First-principles data

AuZr2O2 (space group I4/mmm) / r2SCAN / permittivity at 633 nm (ε1): -3.2 / permittivity at 633 nm (ε2): 5.7
Mg4ScS5 (space group I4/mmm) / r2SCAN / permittivity at 633 nm (ε1): 3.7 / permittivity at 633 nm (ε2): 1.1
NdOs4As12 (space group Im-3) / r2SCAN / permittivity at 633 nm (ε1): 17 / permittivity at 633 nm (ε2): 14
YNiSn2 (space group Immm) / r2SCAN / permittivity at 633 nm (ε1): 3.7 / permittivity at 633 nm (ε2): 23